crystal; space group; case; functional; superconducting temperature by anisotropic Eliashberg theory in r2SCAN, with any correction for spin-orbit coupling [K]
BaCd₂Pd; Cmcm, orthorhombic; -; anisotropic Eliashberg theory in r2SCAN; 0.2
MgZr₈; Cmcm, orthorhombic; spin-orbit: if heavy; anisotropic Eliashberg theory in r2SCAN; 2.1
Y3AlSi5; P-62m; spin-orbit: if heavy; anisotropic Eliashberg theory in r2SCAN; 4.6
GeRuSm; P4/nmm, tetragonal; -; anisotropic Eliashberg theory in r2SCAN; 0.7
As₃Sc₄Se; Cmmm, orthorhombic; -; anisotropic Eliashberg theory in r2SCAN; 0.0
CoNi₃P₈; R3̄, rhombohedral; spin-orbit: if heavy; anisotropic Eliashberg theory in r2SCAN; 2.4